Calculated properties

compound & symmetry & method & result \\
\hline
GaY$_5$S$_4$ & Cmcm & GGA-PBEsol & total magnetic moment 0.00 μB per formula unit \\
AuSb$_7$Te$_{16}$F$_{48}$ & P1 & r2SCAN+rVV10 & net magnetic moment 0.00 μB/formula unit \\